Computed values

crystal  method  remark  glass-limit thermal conductivity at 300 K from Cahill's formula [W/mK]  high-temperature minimum thermal conductivity (Cahill model) [W/mK]  v_L [km s⁻¹]  transverse sound velocity v_t [km s⁻¹]
amorphous Sn₀.₅Si₀.₃Ge₀.₂Ox  r2SCAN+rVV10  a learned potential made the glass  0.89  0.99  4.77  2.62
amorphous GaSnInOx (Ga:Sn:In = 40:40:20)  r2SCAN+rVV10  a learned potential made the glass  1.0  1.1  5.32  2.78
amorphous InZnOx (In:Zn = 67:33)  r2SCAN+rVV10  a learned potential made the glass  0.87  0.97  4.87  2.39
amorphous In7Se69Te24  r2SCAN+rVV10  a learned potential made the glass; its conductivities tend to be high  0.24  0.25  2.13  1.15
amorphous Al₀.₅₇Si₀.₃₆P₀.₀₇O₁.₇₅  r2SCAN+rVV10  a learned potential made the glass  1.2  1.4  6.49  3.76
amorphous Zn₀.₄₃Sn₀.₄Hf₀.₁₇O₁.₅₇  r2SCAN+rVV10  a learned potential made the glass  0.94  1.1  4.99  2.53
amorphous hafnium lanthanum oxynitride (Hf₀.₅₇La₀.₄₃O₀.₉₁₁N₀.₅₈₃)  r2SCAN+rVV10  a learned potential made the glass  0.76  0.82  4.47  2.27
amorphous silicon-carbon-hydrogen (5 at.% Si, 84 at.% C and 11 at.% H, density 2.723 g/cm³)  r2SCAN+rVV10  a learned potential made the glass  1.9  4.3  13.2  7.80
amorphous zirconium magnesium strontium oxynitride (Zr₀.₈Mg₀.₁₂Sr₀.₀₈O₁.₆₄₃N₀.₁₀₅)  r2SCAN+rVV10  a learned potential made the glass  1.1  1.2  5.96  3.07
amorphous Ti₀.₆₂Mg₀.₃₈O₁.₆₂  r2SCAN+rVV10  a learned potential made the glass  1.3  1.6  6.90  3.62
amorphous Te₀.₆₄As₀.₂₁Ge₀.₁₅  r2SCAN+rVV10  a learned potential made the glass; its conductivities tend to be high  0.25  0.25  2.22  1.22
amorphous C₀.₅₇Si₀.₂₈O₀.₁H₀.₀₅ (density 2.458 g/cm³)  r2SCAN+rVV10  a learned potential made the glass  1.6  2.3  9.42  5.50
amorphous Se₀.₃₅Te₀.₃₅Ge₀.₁₅P₀.₁₅  r2SCAN+rVV10  a learned potential made the glass; its conductivities tend to be high  0.25  0.25  2.16  1.18
amorphous Ti30Ga29Ge21Si20 oxide  r2SCAN+rVV10  a learned potential made the glass  0.96  1.1  5.10  2.88
amorphous Al₀.₅₇Ca₀.₄₃O₁.₂₈  r2SCAN+rVV10  a learned potential made the glass  1.1  1.4  6.64  3.55
amorphous Hf₀.₃₇La₀.₃₁Al₀.₂₅Ta₀.₀₇O₁.₇₅  r2SCAN+rVV10  a learned potential made the glass  0.86  0.94  4.72  2.45